Calculated properties

Calculations on hafnium zirconate (HfZrO4) (I-4m2) with r2SCAN, harmonic yield a ratio of the lowest phonon gap's upper edge to its lower (1 if there is no gap) by r2SCAN of 1.03, a zero-point energy by r2SCAN of 66.7 meV per atom and a vibrational entropy at 298 K by r2SCAN of 117.0 J/(mol K). With r2SCAN+U, we obtain for Ni2GaO2(BO3) (Pbam) a vibrational entropy (50 K) of 4.5 J/(mol K), a vibrational entropy (100 K) of 24.3 J/(mol K), a vibrational entropy (200 K) of 81.9 J/(mol K), a vibrational entropy (298 K) of 135.9 J/(mol K), a vibrational entropy (600 K) of 261.0 J/(mol K) and a vibrational entropy (1000 K) of 367.2 J/(mol K). Calculations on CoPt3 (P4/nmm) with PBEsol+DMFT yield an electronic heat capacity coefficient γ of 58.84 mJ/(mol K²). Calculations on Hf4Fe3Rh (P4/mmm) with PBEsol+DMFT yield an electronic heat capacity coefficient γ of 25.264 mJ/(mol K²). With DFT-r2SCAN, we obtain for NaCaRh4Ge4 (P4/mmm) an energy above hull of 3 meV/atom, a cohesive energy of 4.75 eV/atom, a states at Fermi level of 0.31 per eV per atom, an unenhanced Sommerfeld coefficient of 7.2 mJ/(mol K²) and a density of 7.16 g/cm³. With DFT-r2SCAN, we obtain for Sc2PdSn2 (C2/m) an energy above hull of 60 meV/atom, a cohesive energy of 4.48 eV/atom, a states at Fermi level of 0.61 per eV per atom, an unenhanced Sommerfeld coefficient of 7.20 mJ/(mol K²), a density of 6.65 g/cm³ and a formation energy with spin-orbit coupling of -0.745 eV/atom. With DFT-PBEsol, we obtain for barium monotelluride (BaTe) (P6_3/mmc) a lowest optical phonon at the zone centre (negative if imaginary) of 68.01 cm⁻¹, a mean linear thermal expansion coefficient at 300 K of 15.65 10⁻⁶/K, a thermal expansion coefficient across the c axis at 300 K of 15.92 10⁻⁶/K, a thermal expansion coefficient along the c axis at 300 K of 15.11 10⁻⁶/K, a mean Grüneisen parameter at 300 K of 1.458 and a heat capacity at constant pressure at 300 K of 50.22 J/(mol K). With r2SCAN+rVV10, we obtain for glassy Ge28As41Se31 (at.%) (remark: a learned potential made the glass) a vibrational entropy at 300 K of 4.58 k_B per atom and a zero-point energy of 28.7 meV/atom.